DFT results

In<sub>2</sub>ZnPd<sub>8</sub> [C2/m] by r²SCAN -> number of electrons in occupied 5p states per In atom 2.0, indium 5p band centre (filled states only, Fermi level at zero) -3.77 eV